spinel LiTi2O4 [Fd-3m] by SevenNet-l3i5 (machine-learned potential) => unit cell volume 607.3 Å³, number of formula units Z 8
BaCaO2 [P4/mmm] by rigid-ion Morse (force field) => unit cell volume 69.88 Å³, number of atoms in the cell 4, volume per atom 17.47 Å³